DFT results

crystal  symmetry  functional  remark  result
CoFe2B2  P4/mbm  DFT (r2SCAN)  -  shortest B–B bond length 1.80 Å; dNN(Fe–B) 2.17 Å; dNN(Co–B) 2.19 Å
bilayer of Pt2TlS3  -  r2SCAN+rVV10  this method failed a lab check: normal stiffness  interlayer normal stiffness 66.7 GPa/nm